First-principles data

| Compound | Symmetry | Functional | Result |
|---|---|---|---|
| KCaBiI6 | R3 | vdW-DF-cx | cell volume (hexagonal axes, Z = 3) 1201 Å³ |
| AlGa3Te6 | P1 | DFT-PBEsol | volume of the unit cell 308.1 Å³; number of formula units Z 1 |
| MnRuRhGe | F-43m | hybrid DFT (HSE06) | unit cell volume 217.4 Å³; number of formula units Z 4 |
| Mg2BiSe3F | C2/m, #12 | r²SCAN+rVV10 | unit-cell volume 602.6 Å³; number of formula units Z 4 |
| NaPuBr6 | R-3 | r²SCAN+rVV10 | conventional cell volume (hexagonal axes, 24 atoms) 769.7 Å³ |
| Sn2Na2O3 | I213, #199 | DFT (r2SCAN) | unit cell volume 462.3 Å³; number of atoms in the cell 28 |
| Li3PdH4 | P-3m1 | DFT-PBEsol | unit cell volume 65.76 Å³; number of formula units Z 1 |
| distorted rutile chromium difluoride | - | DFT-PBE | unit cell volume 83.64 Å³; number of atoms in the cell 6 |
| Al3Ru2ReGe2 | P4/mmm, #123 | DFT (r2SCAN) | unit cell volume 111.0 Å³; number of formula units Z 1 |
| CuAg | Pm-3m, #221 | PET-OMat-S (machine-learned potential) | unit cell volume 29.62 Å³; number of atoms in the cell 2 |
| Sn5S4Se | I4/m, #87 | PET-OMat-S (machine-learned potential) | cell volume 511.0 Å³; number of formula units Z 2; volume per atom 25.55 Å³ |
| GaTi2HfB | P4/mmm, #123 | DFT (r2SCAN) | cell volume (5 atoms) 81.37 Å³ |
| Cu2HfP2 | P-3m1 | BEEF-vdW | volume of the conventional unit cell (Z = 1) 77.79 Å³; volume per atom 15.56 Å³ |
| RhCeSi2 | Cmcm, #63 | DFT (r2SCAN) | volume of the conventional unit cell (Z = 4) 296.2 Å³ |
| Y12Ni6Bi | Im-3 | DFT (r2SCAN) | conventional cell volume 934.0 Å³; number of atoms in the cell 38; volume per atom 24.58 Å³ |
| MoCrCN | R3m, #160 | DFT-PBE | volume of the unit cell (hexagonal axes, 12 atoms) 116.1 Å³ |